DFT results

Task: estimate the r2SCAN meta-GGA result for tetragonal lead bromide (PbBr2) (P42/mnm).
Answer: crystal density 5.26 g/cc, decomposition energy (negative if stable) 27 meV per atom and E_coh per atom 2.87 eV atom⁻¹
In the lab, PbBr2 (Pnma) shows a cohesive energy of 2.4 eV per atom. In the lab, PbBr2 (orthorhombic, Pnma) shows a density of 6.63 g/cm³.

Q: What does HSE06 hybrid DFT give for rhombohedral NaLaTe2 (R-3m)?
A: The theoretical smallest direct band-gap energy Eg,dir is 2.88 eV, the crystal density is 4.97 g/cc and the decomposition energy (negative if stable) is -42 meV per atom.

Task: estimate the Boltzmann equation in r2SCAN result for orthorhombic zinc titanium nitride (ZnTiN2) (Pmc21) (temperature: 300).
Answer: average lattice thermal conductivity at room temperature (r2SCAN) 29.9 W/(m·K)

Task: estimate the HSEsol result for monoclinic Pd2AsPBr2 (P21).
Answer: theoretical bandgap 0.54 eV